Computed values

When LiCs2AsO4 [Cmc21] is calculated with DFT-r2SCAN, the Fröhlich coupling constant α for electrons is 3.44, the polaron binding energy for electrons is 117 meV, the polaronic electron mass is 0.94 m₀, the Fröhlich coupling constant α for holes is 15.5 and the average ħω_LO is 32 meV.

We ran DFT-r2SCAN on Ag4Bi2O5 [Pnna] and found that its Fröhlich coupling constant α for electrons is 2.10, its polaron binding energy for electrons is 82 meV, its polaronic electron mass is 2.2 m₀ and its average ħω_LO is 37 meV.

We ran DFT-r2SCAN on barium nitride hydride [R-3m] and found that its Fröhlich coupling constant α for electrons is 2.30, its polaron binding energy for electrons is 134 meV, its polaronic electron mass is 1.4 m₀ and its average ħω_LO is 56 meV.

We ran DFT-r2SCAN on yttrium pentaphosphate [C2/c] and found that its Fröhlich coupling constant α for electrons is 2.35, its polaron binding energy for electrons is 179 meV, its polaronic electron mass is 0.88 m₀, its Fröhlich coupling constant α for holes is 7.74 and its average ħω_LO is 74 meV.

We ran DFT-r2SCAN on orthorhombic CaGe2O5 and found that its Fröhlich coupling constant α for electrons is 1.33, its polaron binding energy for electrons is 109 meV, its polaronic electron mass is 0.42 m₀ and its average ħω_LO is 80 meV.

When ZnKSb [P63/mmc] is calculated with r2SCAN+rVV10 and r2SCAN, the Fröhlich coupling constant α for electrons is 0.291, the polaron binding energy for electrons is 5.6 meV, the polaronic electron mass is 0.094 m₀, the Fröhlich coupling constant α for holes is 0.502 and the hole-polaron binding energy Eb is 9.6 meV.

We ran DFT-r2SCAN on Ba3Ca2Si2N6 [C2/c] and found that its Fröhlich coupling constant α for electrons is 1.76, its polaron binding energy for electrons is 86 meV, its polaronic electron mass is 0.80 m₀, its Fröhlich coupling constant α for holes is 3.31, its hole-polaron binding energy Eb is 165 meV and its polaron-renormalised hole mass is 4.6 m₀.

When Rb2Si2S5 [C2/c] is calculated with r2SCAN+rVV10 and r2SCAN, the Fröhlich coupling constant α for electrons is 3.70, the polaron binding energy for electrons is 79 meV, the polaronic electron mass is 2.7 m₀ and the average ħω_LO is 20 meV.

When CdZn2S3 [Cc] is calculated with DFT-r2SCAN, the Fröhlich coupling constant α for electrons is 0.554, the polaron binding energy for electrons is 22 meV, the polaronic electron mass is 0.20 m₀, the Fröhlich coupling constant α for holes is 1.18, the hole-polaron binding energy Eb is 47 meV and the polaron-renormalised hole mass is 0.98 m₀.

We ran DFT-r2SCAN on thortveitite-type Sc2Ge2O7 [C2/m] and found that its Fröhlich coupling constant α for electrons is 8.17 and its average ħω_LO is 42 meV.

When TlCdN3O6 [R3] is calculated with DFT-r2SCAN, the Fröhlich coupling constant α for electrons is 9.03, the Fröhlich coupling constant α for holes is 8.95 and the average ħω_LO is 21 meV.

We ran DFT-r2SCAN on SnCa6O8 [Fm-3m] and found that its Fröhlich coupling constant α for electrons is 1.89, its polaron binding energy for electrons is 135 meV, its polaronic electron mass is 0.60 m₀, its Fröhlich coupling constant α for holes is 4.16, its hole-polaron binding energy Eb is 308 meV and its polaron-renormalised hole mass is 7.0 m₀.

We ran DFT-r2SCAN on TlAgS [Pnma] and found that its Fröhlich coupling constant α for electrons is 1.13, its polaron binding energy for electrons is 21 meV, its polaronic electron mass is 0.44 m₀, its Fröhlich coupling constant α for holes is 1.75, its hole-polaron binding energy Eb is 32 meV and its average ħω_LO is 18 meV.

We ran DFT-r2SCAN on PdMgO3 [R3c] and found that its Fröhlich coupling constant α for electrons is 0.416, its polaron binding energy for electrons is 30 meV, its polaronic electron mass is 1.5 m₀, its Fröhlich coupling constant α for holes is 0.530, its hole-polaron binding energy Eb is 38 meV and its polaron-renormalised hole mass is 2.3 m₀.

When TaTmSr2O6 [P21/c] is calculated with DFT-r2SCAN, the Fröhlich coupling constant α for electrons is 2.76, the polaron binding energy for electrons is 198 meV, the polaronic electron mass is 1.5 m₀ and the average ħω_LO is 69 meV.

We ran DFT-r2SCAN on monazite-type calcium sulfate [P21/c] and found that its Fröhlich coupling constant α for electrons is 3.02, its polaron binding energy for electrons is 174 meV, its polaronic electron mass is 0.98 m₀, its Fröhlich coupling constant α for holes is 10.6 and its average ħω_LO is 55 meV.

When TiBi3SbO9 [P21] is calculated with DFT-r2SCAN, the Fröhlich coupling constant α for electrons is 3.89, the polaron binding energy for electrons is 215 meV, the Fröhlich coupling constant α for holes is 5.73 and the average ħω_LO is 52 meV.

We ran r2SCAN+rVV10 and r2SCAN on L-antimony(III) oxyfluoride and found that its Fröhlich coupling constant α for electrons is 3.23, its polaron binding energy for electrons is 169 meV, its Fröhlich coupling constant α for holes is 3.77, its hole-polaron binding energy Eb is 196 meV and its average ħω_LO is 50 meV.

We ran DFT-r2SCAN on Cs2CdV2O6Cl2 [Cm] and found that its Fröhlich coupling constant α for electrons is 15.3, its Fröhlich coupling constant α for holes is 5.57 and its average ħω_LO is 28 meV.

We ran DFT-r2SCAN on Sc2ZnGeO6 [R3] and found that its Fröhlich coupling constant α for electrons is 1.76, its polaron binding energy for electrons is 137 meV, its polaronic electron mass is 0.73 m₀, its Fröhlich coupling constant α for holes is 3.35, its hole-polaron binding energy Eb is 267 meV and its polaron-renormalised hole mass is 3.9 m₀.

We ran r2SCAN+rVV10 and r2SCAN on ZrSeS2 [P21/m] and found that its Fröhlich coupling constant α for electrons is 0.626, its polaron binding energy for electrons is 20 meV, its polaronic electron mass is 0.90 m₀, its Fröhlich coupling constant α for holes is 0.525, its hole-polaron binding energy Eb is 17 meV and its polaron-renormalised hole mass is 0.54 m₀.

We ran r2SCAN+rVV10 and r2SCAN on ordered BaAgAs0.5P0.5 [P-6m2] and found that its Fröhlich coupling constant α for electrons is 0.801, its polaron binding energy for electrons is 18 meV, its polaronic electron mass is 0.54 m₀, its Fröhlich coupling constant α for holes is 0.494, its hole-polaron binding energy Eb is 11 meV and its polaron-renormalised hole mass is 0.21 m₀.

We ran r2SCAN+rVV10 and r2SCAN on potassium selenocyanate [P21/c] and found that its Fröhlich coupling constant α for electrons is 3.35, its polaron binding energy for electrons is 77 meV, its polaronic electron mass is 1.5 m₀, its Fröhlich coupling constant α for holes is 7.06 and its average ħω_LO is 22 meV.

When α-silver aluminate is calculated with DFT-r2SCAN, the Fröhlich coupling constant α for electrons is 1.04, the polaron binding energy for electrons is 69 meV, the polaronic electron mass is 0.64 m₀ and the average ħω_LO is 67 meV.